First-principles data

formula	space group	theory	colour CIELAB (L*)	colour CIELAB (a*)	colour CIELAB (b*)	colour CIELAB (C*)
In9 Mg3 Pd2	#71	DFT (r2SCAN)	88	0.00	-1	1
Al8 Au4 La1 Si1	#99	DFT (r2SCAN)	72	1	-5	5